r2SCAN with HSE06 band edges gives interstitial H in Sr2Ge3O8 (C2/m) a transition level (-/+) above Ev of 3.80 eV and a transition level (-/+) below Ec of 0.87 eV.
r²SCAN gives orthorhombic Mg6Ag5In (Immm) an absorption cross section per unit volume of a small sphere in water from 400 to 700 nm of 9.0 μm²/μm³ and an absorption cross section per unit volume of a small sphere in water from 700 to 1350 nm of 3.1 μm²/μm³.
r²SCAN gives monoclinic Ca4PtZn (C2/c) an absorption cross section per unit volume of a small sphere in water from 400 to 700 nm of 56 μm²/μm³ and an absorption cross section per unit volume of a small sphere in water from 700 to 1350 nm of 5.3 μm²/μm³.
r2SCAN+SOC predicts that conduction electrons in cubic ordered GaSb0.25As0.75 (P-43m) (remark: The undoped crystal's own electrons and holes change the coefficient by 10 μV/K or more up to 10¹⁸ per cm³ at 900 K, and the second set's often at heavier doping and lower temperature too. Those values hang on the gap, and on giving electrons and holes the same relaxation time. r2SCAN usually makes a gap too narrow. HSE06 gives these bands a gap of 0.69 eV) has a Seebeck coefficient S at T = 600 K and doping concentration 1e+18 cm⁻³ of -209 μV/K, a Seebeck coefficient S at T = 600 K and doping concentration 1e+19 cm⁻³ of -103 μV/K and a Seebeck coefficient S at T = 600 K and doping concentration 1e+20 cm⁻³ of -97 μV/K.
r²SCAN gives the (010) surface of orthorhombic La4N2S3 (Pnnm) (top layer S, then La) a direction-averaged surface stress (tensile positive) of 0.1 N/m.
r²SCAN gives the (011) surface of orthorhombic UPtGe (Imm2) (top layer Pt, then U) a vacuum work function of 3.67 eV.
r2SCAN+U gives α-NiMoO4 (C2/m) an incompressibility of 138 GPa.
r2SCAN+rVV10 predicts that C6H9IO4 (P212121) has a per-atom electron population of the occupied C(2p) states of 2.6, a C 2p-band center vs. VBM (occupied states) of -5.55 eV, a per-atom electron population of the occupied H(1s) states of 0.6, a H 1s-band center vs. VBM (occupied states) of -5.63 eV, a per-atom electron population of the occupied O(2p) states of 4.6 and an O 2p-band center vs. VBM (occupied states) of -3.86 eV.
r2SCAN+rVV10 with HSE06 band edges predicts that F incorporated on the Se sublattice (F_Se) in triclinic YPSe3S (P-1) (atomic position 2i: 0.08, 0.04, 0.73) has a zero-phonon transition energy for hole capture by the q = -1 defect of 1.20 eV.
PBEsol+DMFT predicts that monoclinic V2MnPd6 (C2/m) has a maximum PM-phase persistent d-shell moment of 3.888 μ_B and a largest equal-time local magnetic moment of any d shell of 3.985 μ_B.
r²SCAN predicts that triclinic Sc3TaMn8 (P1) has an elastic modulus c24 of 3.2 GPa, an elastic modulus c25 of -1.2 GPa, an elastic modulus c26 of -4.2 GPa, an elastic modulus c34 of -7.9 GPa, an elastic modulus c35 of 1.7 GPa and an elastic modulus c36 of -3.0 GPa.
r²SCAN predicts that orthorhombic ZrCrP (Pnma) has an incompressibility of 148 GPa.